DFT results

formula, space group, method, maximum spin moment within an atomic sphere [μB]
Mg5Co, C2/m, DFT (r2SCAN), 1.70
orthorhombic UVO5, Pbcm, r2SCAN+U, 0.88